Computed values

When sinoite (Si₂ON₂) is calculated with PBE+D3, the cell volume is 238.0 Å³, the number of formula units Z is 4 and the volume per atom is 11.90 Å³.

We ran r2SCAN meta-GGA on tetragonal intermetallic MnCo₈ [I4/mmm, tetragonal] and found that its unit cell volume is 200.7 Å³ and its number of atoms in the cell is 18.